W₃GaC₂ [P6₃/mmc], under 16 GPa pressure
functional: r²SCAN
DOS near E_F (about ±0.4 eV): 0.563 states/eV per atom

AgIn₂ [Fm-3m], neutral In vacancy (VIn), supercell of 24 atoms
functional: r2SCAN+SOC
DOS near E_F (about ±0.4 eV): 0.354 states/eV per atom

Y₅Si₃ [P6₃/mcm]
functional: AM05
DOS near E_F (about ±0.4 eV): 0.686 states/eV per atom

Co₃Ni₃Ge₂Si₄ [Pm], under 8 GPa pressure
functional: r²SCAN
remark: doubtful: the average over energy may be far from the value at the Fermi level itself, and can even change the other way
DOS near E_F (about ±0.4 eV): 0.478 states/eV per atom